DFT results

r2SCAN gives Sn<sub>3</sub>Rh<sub>2</sub>Sr<sub>2</sub> (space group C2/m) an E_above_hull of 69 meV atom⁻¹, a cohesive energy of 4.11 eV per atom, a D(E<sub>F</sub>) of 0.47 per eV per atom, a γ<sub>band</sub> of 7.77 mJ/(mol K²), a mass density of 7.13 g/cm3 and an E<sub>form</sub> (SOC) of -0.641 eV per atom.
r2SCAN gives ordered Hf<sub>1.5</sub>Zr<sub>0.5</sub>Pd (space group P4mm) an E_above_hull of 0.0 meV atom⁻¹, a cohesive energy of 6.01 eV per atom, a D(E<sub>F</sub>) of 0.58 per eV per atom, a γ<sub>band</sub> of 4.11 mJ/(mol K²), a mass density of 11.94 g/cm3 and an E<sub>form</sub> (SOC) of -0.511 eV per atom.